| formula | space group | method | result |
|---|---|---|---|
| hexagonal Al1 Fe3 Nb2 | P6₃/mmc | r²SCAN | unit-cell volume 166.7 Å³; number of formula units Z 2 |
| Ca10Al3Ti4Ta3Si10O50 | P-1 | r²SCAN | unit cell volume (Z = 1) 916.8 Å³ |
| tetragonal B1 Mg3 N3 | P4/mmm | HSE06 | volume of the conventional unit cell 74.37 Å³; number of formula units Z 1; volume per atom 10.62 Å³ |
| rhombohedral Cl3 Na2 | R3̄c | PBEsol | cell volume V (hexagonal axes) 711.2 Å³; number of atoms in the cell 30 |
| Zn2AsBr | P3m1 | MACE-MPA-0 (machine-learned potential) | volume of the unit cell (Z = 1) 112.4 Å³; volume per atom 28.11 Å³ |
| tetragonal C1 Hf1 Nb1 | P4/nmm | r²SCAN | unit cell volume 89.16 Å³; number of atoms in the cell 6 |
| monoclinic Ag1 Ca1 Sc1 Sr1 Te4 | P2/m | r²SCAN | conventional cell volume 246.1 Å³; number of formula units Z 1 |
| tetragonal Al1 In2 N4 Y1 | I4/mmm | MACE-MPA-0+D3(BJ) (machine-learned potential) | cell volume V (Z = 2) 195.3 Å³ |